Compound  Space group  Case  Method  Remark  Result
Ce1 Hf3 O8  P-1, no. 2  -  r2SCAN meta-GGA  -  convex hull distance ΔE_hull 62 meV atom⁻¹; cohesive energy E_c 7.53 eV/atom; crystal density 9.10 g/cm^3; ΔE_f with SOC -3.717 eV/atom
InAsS4  I-4  -  r2SCAN+rVV10 and r2SCAN  -  max. thickness-shear k² 2.2 %; maximum effective transverse piezoelectric coefficient e_31,f 0.31 C m⁻²; largest energy harvesting figure of merit e_31,f²/ε 1.0 GPa
Li2Bi2Nb2O9  P-3c1  -  HSEsol  -  calculated minimum vertical gap between the valence and conduction bands 4.29 eV; calculated E_gap with SO coupling 3.93 eV; crystal density 6.20 g/cm^3; formation energy ΔE_cp relative to the most competing phases 105 meV atom⁻¹
Ti8TaNb2  C2/m  -  r2SCAN meta-GGA  -  EFG V_zz (Ta) -13.0 ×10²¹ V/m²; tantalum electric field gradient (EFG) asymmetry parameter 0.83; magnitude of the Ta quadrupole coupling constant 1000 MHz; highest-frequency Ta NQR line 199 MHz; EFG V_zz (Nb) -5.50 ×10²¹ V/m²; niobium electric field gradient (EFG) asymmetry parameter 0.55
C1 La3 Sb1  P4/mbm, no. 127  -  r2SCAN meta-GGA  -  crystal density 6.54 g/cm^3; formation energy ΔE_cp relative to the most competing phases 49 meV atom⁻¹; cohesive energy E_c 5.11 eV/atom; D(E_F) 0.73 per eV per atom
Ba1 F1 Te1  C2/m, no. 12  at 300 K  r2SCAN+rVV10  -  median mean free path of heat carriers 15 nm; median group velocity of heat-carrying phonons 1.8 km/s; median heat-carrier lifetime 7.8 ps
ScPd2AgGa2  P-3m1  -  r2SCAN meta-GGA  -  Sc 3d partial density of states at the Fermi level per eV per Sc atom 0.78; Pd 4d partial density of states at the Fermi level per eV per Pd atom 0.23; Ag 4d partial density of states at the Fermi level per eV per Ag atom 0.086; Ga 4s partial density of states at the Fermi level per eV per Ga atom 0.072; Ga 4p partial density of states at the Fermi level per eV per Ga atom 0.40
Ag4 Al7 Ca3  C2/m, no. 12  -  r2SCAN meta-GGA  -  bulk modulus 70 GPa
B4 P3 Sb1  Amm2, no. 38  +1.5% uniaxial strain along [001]  r2SCAN meta-GGA  -  longest Sb–X distance (X = first-shell neighbor) 2.196 angstrom; average transverse strain -0.264 %
Cr2 Np1 Rb2 S6  C2/m, no. 12  -  r2SCAN meta-GGA  -  absolute value of the spin moment μ_S at the Cr site (SOC included) 2.81 Bohr magnetons; absolute value of the spin moment μ_S at the Np site (SOC included) 2.88 Bohr magnetons
CoRh6Pt2  C2/m  -  r2SCAN meta-GGA  -  cobalt electric field gradient (EFG) asymmetry parameter 0.46
tetragonal Cu2CdGeSe4  -  +0.8% uniaxial strain along [100]  AM05  -  E(ε) − E(0) 0.172 meV atom⁻¹; uniaxial stress (tension positive) 0.291 GPa
tetragonal PbO  -  point defect Sr_{Pb}, in the growth that favours it most  r2SCAN+rVV10 with HSE06 band edges  -  formation energy with the Fermi level at midgap 0.71 eV
B2 Ba1 Hf1 O6  R-3c, no. 167  free holes  r2SCAN + spin-orbit coupling  -  thermopower at 600 K for a doping level of 1e+18 cm⁻³ 743 uV/K; thermopower at 600 K for a doping level of 1e+19 cm⁻³ 545 uV/K; thermopower at 600 K for a doping level of 1e+20 cm⁻³ 347 uV/K; thermopower at 600 K for a doping level of 1e+21 cm⁻³ 157 uV/K
Zn3Te2Se  Cc  Nd on Zn's site, site 4a at 0 0.08 0, in the growth that favours it most  r2SCAN+rVV10 with HSE06 band edges  further charges may be stable  energy of formation for net charge +1 with the electron chemical potential at the VBM 0.61 eV; energy of formation for net charge 0 with the electron chemical potential at the VBM 2.82 eV; energy of formation for net charge -1 with the electron chemical potential at the VBM 4.96 eV; energy of formation for net charge -2 with the electron chemical potential at the VBM 7.68 eV
Cl8 Pb3 V1  C222, no. 21  -  r2SCAN+U+rVV10  -  hole effective mass along c 2.4 m_0; m_h* (∥ a) 2.6 m_0; hole effective mass along b 12 m_0